Calculated properties

compound & symmetry & theory & result \\
\hline
Lu6AsS4 & Cmcm & r2SCAN & unit-cell volume 904.0 Å³; number of atoms in the cell 44; volume per atom 20.55 Å³ \\
GaAl5PAs2Sb3 & Pm & LDA & unit cell volume 296.6 Å³; number of atoms in the cell 12 \\
FeSn2H6 & Fm-3m & PBE & unit cell volume (36 atoms) 373.5 Å³ \\
W5Ta2 & R-3m & EAM (force field) & volume of the unit cell (hexagonal axes, 21 atoms) 343.8 Å³; volume per atom 16.37 Å³ \\
Zr2PbBaO6 & P4/mmm & PBE & volume of the unit cell 148.3 Å³; number of formula units Z 1 \\
SrKSb & P63/mmc & LDA & volume of the unit cell (6 atoms) 195.2 Å³ \\
Au4YMg3 & P4/mmm & OFR2 & volume of the conventional unit cell 149.3 Å³; number of atoms in the cell 8 \\
F & I-43m & LDA & unit cell volume 248.5 Å³; number of atoms in the cell 16 \\
FePd6Pt & Fm-3m & r2SCAN & cell volume V (32 atoms) 471.0 Å³ \\
Sr5Pd & P4/mmm & HSE06 & conventional cell volume 270.9 Å³; number of atoms in the cell 6; volume per atom 45.16 Å³ \\
In23C40F37 & P1 & r2SCAN+rVV10 & unit cell volume (Z = 1) 1458 Å³; volume per atom 14.58 Å³ \\
Ca2MgNBi & P4/mmm & LDA & unit cell volume (5 atoms) 101.0 Å³ \\